- monoclinic Cu3Ga2(SeO3)6 (P2_1/c): r²SCAN+U formation energy relative to the convex hull 0.0 meV/atom, crystal density 4.76 g/cc
- Fr2LiTlF6 (Fm-3m): r²SCAN formation energy relative to the convex hull 22 meV/atom, crystal density 7.24 g/cc, heat of formation with spin-orbit effects included -2.611 eV per atom
- Fe3Te3O9(TeO3) (P21/c): r²SCAN+U formation energy relative to the convex hull 9 meV/atom, crystal density 5.63 g/cc, heat of formation with spin-orbit effects included -1.337 eV per atom
- triclinic Rb2LiNp3S8 (P1): r²SCAN+rVV10 formation energy relative to the convex hull 89 meV/atom, atomization energy per atom 4.69 eV per atom, crystal density 4.50 g/cc, heat of formation with spin-orbit effects included -1.648 eV per atom
- Na3CeY3Se8 (R-3m): r²SCAN+rVV10 formation energy relative to the convex hull 43 meV/atom, atomization energy per atom 4.76 eV per atom, crystal density 4.56 g/cc
- monoclinic InTaO3 (C2/m): r²SCAN formation energy relative to the convex hull 79 meV/atom, atomization energy per atom 6.19 eV per atom, crystal density 6.72 g/cc, heat of formation with spin-orbit effects included -2.410 eV per atom
- triclinic Sr4PtZr3O12 (P-1): r²SCAN formation energy relative to the convex hull 0.0 meV/atom, atomization energy per atom 6.34 eV per atom, crystal density 6.23 g/cc, heat of formation with spin-orbit effects included -3.140 eV per atom
- monoclinic Na4Ca2TiAs4 (Cc): r²SCAN+rVV10 formation energy relative to the convex hull 0.0 meV/atom, atomization energy per atom 3.35 eV per atom, crystal density 3.12 g/cc
- Yb2Si2O7 (C2/m): r²SCAN formation energy relative to the convex hull 0.0 meV/atom, atomization energy per atom 6.32 eV per atom, crystal density 6.14 g/cc, heat of formation with spin-orbit effects included -3.314 eV per atom; vs measured: density = 6.15 g/cm³ (keiviite, monoclinic, thortveitite group)
- rhombohedral CsErS2 (R-3m): r²SCAN+rVV10 (remark: 4f levels left out) formation energy relative to the convex hull 0.0 meV/atom, crystal density 5.41 g/cc
- triclinic C8H12O2 (P-1): r²SCAN+rVV10 formation energy relative to the convex hull 105 meV/atom, atomization energy per atom 4.64 eV per atom, crystal density 1.34 g/cc
- Cs2BaCdCl6 (Fm-3m): r²SCAN+rVV10 formation energy relative to the convex hull 62 meV/atom, atomization energy per atom 3.55 eV per atom, crystal density 3.53 g/cc
- C18H38Cl4CrO4Zn2 (P-1): r²SCAN+rVV10 formation energy relative to the convex hull 153 meV/atom, atomization energy per atom 4.10 eV per atom, crystal density 1.73 g/cc
- triclinic NbPCl10 (P-1): r²SCAN+rVV10 formation energy relative to the convex hull 0.0 meV/atom, atomization energy per atom 3.20 eV per atom, crystal density 2.57 g/cc
- monoclinic K6Fe2O5 (Cm): r²SCAN+U formation energy relative to the convex hull 5 meV/atom, crystal density 2.72 g/cc
- monoclinic Na2CaZn2S4 (C2/m): r²SCAN formation energy relative to the convex hull 62 meV/atom, atomization energy per atom 3.47 eV per atom, crystal density 2.89 g/cc